Calculated properties

When Se₄SnY₂ (Cmcm) is calculated with r²SCAN+rVV10, the b-axis hole mass mh,b is 0.47 m_0, the effective hole mass parallel to a is 0.55 m_0 and the mh* along c is 1.8 m_0. When NaCO3 (R-3c) is calculated with DFT (r2SCAN), the lowest zone-center optical phonon frequency (negative if imaginary) is 106.4 1/cm.